We ran r2SCAN+rVV10 on La3CI5 (P-1) and found that its largest acousto-optic figure of merit for longitudinal sound is 1733.4 10⁻¹⁵ s³/kg, its largest Brillouin figure n⁷p²/ρv is 27314 10⁻⁹ m² s/kg, its change of the mean refractive index with pressure is 173.53 10⁻³ per GPa and its largest stress-optic coefficient is 256.7 per TPa. When BCTSe (Ama2) is calculated with r2SCAN+rVV10, the largest acousto-optic figure of merit for longitudinal sound is 56.90 10⁻¹⁵ s³/kg, the largest Brillouin figure n⁷p²/ρv is 1979.7 10⁻⁹ m² s/kg, the change of the mean refractive index with pressure is 7.50 10⁻³ per GPa and the largest stress-optic coefficient is 36.7 per TPa.